r2SCAN+rVV10 gives Br₇Rh₃Te [P3m1, trigonal] an energy above hull of 11 meV/atom, a cohesive energy of 3.30 eV/atom, a density of 5.83 g/cm³ and a formation energy with spin-orbit coupling of -0.541 eV/atom.

r2SCAN+U predicts that Li2SrPuCl8 [P-1] has an energy above hull of 49 meV/atom and a density of 3.17 g/cm³.

DFT-r2SCAN gives LaGdCu2O2S2 [P4mm] an energy above hull of 15 meV/atom, a cohesive energy of 5.65 eV/atom and a density of 6.66 g/cm³.

r2SCAN+rVV10 predicts that F₅O₂Sn [C2, monoclinic] has an energy above hull of 0.0 meV/atom, a cohesive energy of 3.43 eV/atom, a density of 3.77 g/cm³ and a formation energy with spin-orbit coupling of -1.723 eV/atom.

DFT-r2SCAN predicts that Li₄O₆OsTc [C2, monoclinic] has an energy above hull of 38 meV/atom, a cohesive energy of 4.96 eV/atom, a density of 6.41 g/cm³ and a formation energy with spin-orbit coupling of -1.822 eV/atom.

r2SCAN+rVV10 predicts that HoK₃S₆Tm₂ [C2/m, monoclinic] (remark: 4f levels left out) has an energy above hull of 0.0 meV/atom and a density of 4.54 g/cm³.

DFT-r2SCAN gives KBBF [R3̄c, rhombohedral] an energy above hull of 0.0 meV/atom, a cohesive energy of 5.81 eV/atom and a density of 2.44 g/cm³. Experimentally, KBe2(BO3)F2 (R32) has a density of 2.4 g/cm³ (single crystal).

r2SCAN+rVV10 predicts that ordered Mg₀.₂₅Hg₀.₇₅Se [P4̄3m, cubic] has an energy above hull of 37 meV/atom, a cohesive energy of 2.38 eV/atom, a density of 6.93 g/cm³ and a formation energy with spin-orbit coupling of -0.531 eV/atom.

r2SCAN+U predicts that Ba₄Co₄La₂O₁₅Sr₂ [Cc, monoclinic] has an energy above hull of 0.0 meV/atom and a density of 5.93 g/cm³.

DFT-r2SCAN gives AgMgP [F4̄3m, cubic] an energy above hull of 73 meV/atom, a cohesive energy of 3.06 eV/atom and a density of 4.77 g/cm³.

r2SCAN+rVV10 gives C₆H₁₂N₂O₆P₂Zn₂ [P2₁/c, monoclinic] an energy above hull of 124 meV/atom, a cohesive energy of 4.48 eV/atom and a density of 2.48 g/cm³.

DFT-r2SCAN gives Ca₂Cl₃O₂ [C2/m, monoclinic] an energy above hull of 71 meV/atom, a cohesive energy of 4.14 eV/atom and a density of 2.35 g/cm³.

r2SCAN+U gives EuNpO₃ [Pnma, orthorhombic] an energy above hull of 22 meV/atom and a density of 9.27 g/cm³.

DFT-r2SCAN predicts that sternbergite (AgFe₂S₃) has an energy above hull of 6 meV/atom, a cohesive energy of 4.01 eV/atom and a density of 4.24 g/cm³. As measured, AgFe2S3 (Cmce) has a density of 4.303 g/cm³ (sternbergite, 298 K, X-ray cell volume).

r2SCAN+U+rVV10 gives In2VCl5 [Imm2] an energy above hull of 168 meV/atom and a density of 3.21 g/cm³.

r2SCAN+U+rVV10 predicts that FeUBr6 [C2/m] has an energy above hull of 51 meV/atom, a density of 5.23 g/cm³ and a formation energy with spin-orbit coupling of -1.269 eV/atom.

DFT-r2SCAN gives Ho₂O₆Rb₃Tm [C2/m, monoclinic] (remark: 4f levels left out) an energy above hull of 2 meV/atom and a density of 7.07 g/cm³.

r2SCAN+U gives Ba₂CoO₆Ru [Cm, monoclinic] an energy above hull of 26 meV/atom and a density of 6.61 g/cm³.

DFT-r2SCAN gives Ca₂EuO₆Ru [Pc, monoclinic] an energy above hull of 2 meV/atom, a cohesive energy of 5.52 eV/atom and a density of 5.54 g/cm³.

r2SCAN+rVV10 predicts that Rb₄S₄Zr [P4₂/nmc, tetragonal] has an energy above hull of 9 meV/atom, a cohesive energy of 4.00 eV/atom and a density of 3.04 g/cm³.

r2SCAN+U gives K₂UO₂(C₂O₄)(SO₄)·3H₂O [P1̄, triclinic] an energy above hull of 33 meV/atom and a density of 3.03 g/cm³.

r2SCAN+rVV10 predicts that Cl₄HfI₂Tl₂ [C2/m, monoclinic] has an energy above hull of 9 meV/atom, a cohesive energy of 3.70 eV/atom, a density of 5.77 g/cm³ and a formation energy with spin-orbit coupling of -1.481 eV/atom.

DFT-r2SCAN predicts that BaLaO₆RuZn [P1, triclinic] has an energy above hull of 20 meV/atom, a cohesive energy of 5.43 eV/atom and a density of 6.99 g/cm³.

r2SCAN+rVV10 predicts that CsNaAg2Cl4 [I222] has an energy above hull of 65 meV/atom, a cohesive energy of 3.09 eV/atom and a density of 3.73 g/cm³.

r2SCAN+rVV10 gives C₁₁H₁₀ClNO₂S [P1̄, triclinic] an energy above hull of 278 meV/atom, a cohesive energy of 4.89 eV/atom and a density of 1.53 g/cm³.

r2SCAN+rVV10 gives AuBrF₂ [Pnna, orthorhombic] an energy above hull of 0.0 meV/atom, a cohesive energy of 2.63 eV/atom, a density of 7.02 g/cm³ and a formation energy with spin-orbit coupling of -0.883 eV/atom.

DFT-r2SCAN gives CaGe₂O₇Ti [C2, monoclinic] an energy above hull of 29 meV/atom, a cohesive energy of 5.68 eV/atom and a density of 4.21 g/cm³.

r2SCAN+U gives AgCl₆Mn₂Na [R3, rhombohedral] an energy above hull of 20 meV/atom and a density of 3.31 g/cm³.

r2SCAN+rVV10 predicts that SnGe2As4 [P-42m] has an energy above hull of 54 meV/atom, a cohesive energy of 3.42 eV/atom, a density of 5.44 g/cm³ and a formation energy with spin-orbit coupling of -0.013 eV/atom.

r2SCAN+U predicts that Ce₂KNbO₆ [C2/m, monoclinic] has an energy above hull of 0.0 meV/atom and a density of 5.47 g/cm³.

DFT-r2SCAN predicts that Hf₂Nb₂O₁₃Pb₄ [P1, triclinic] has an energy above hull of 0.0 meV/atom, a cohesive energy of 6.11 eV/atom, a density of 8.45 g/cm³ and a formation energy with spin-orbit coupling of -2.534 eV/atom.

r2SCAN+U gives CsO₁₉P₅V₃ [Cm, monoclinic] an energy above hull of 0.0 meV/atom and a density of 3.14 g/cm³.